Crystal; Symmetry; Case; Method; Remark; Result
SrCu2Se2; P-3m1; -; GAM; -; volume 23.4 Å³ per atom
HfPdCuIn; F-43m; -; MS-PBEl; -; calculated band gap 0.00 eV
KDyS2; R-3m; S vacancy, in the growth that favours it most; r2SCAN+rVV10 with HSE06 band edges; further charges may be stable; formation energy with Fermi level in mid gap -0.14 eV
Ag6AlF12; R-3, rhombohedral; -; HSE; -; calculated least direct gap 0.12 eV
DyNpPo4; Imm2; -; r2SCAN+rVV10; -; "states at the Fermi level per eV per atom of its element (Dy 5d) 0.17; states at the Fermi level per eV per atom of its element (Np 6d) 0.19; states at the Fermi level per eV per atom of its element (Np 5f) 0.54; states at the Fermi level per eV per atom of its element (Po 6p) 0.35"
La2Cu2O2TeS; P4mm, tetragonal; point defect V_Te, in the growth that favours it most; r2SCAN with HSE06 band edges; -; "formation energy with Fermi level at valence band top (charge +2) 1.24 eV; formation energy with Fermi level at valence band top (charge 0) 2.10 eV"
ZnNiPtO4; Imma, orthorhombic; -; r2SCAN+U shifted to the HSE06 gap; -; "refractive index at long wavelengths 2.28; electronic permittivity 5.18; refractive index at 589 nm 2.37; birefringence at long wavelengths 0.135; birefringence at 589 nm 0.144; onset of direct absorption at 1 per μm 3.16 eV"
Th2SiGeSe2; Immm, orthorhombic; -; HISS; -; density of states within about 0.4 eV of the Fermi level 0.117 states/eV per atom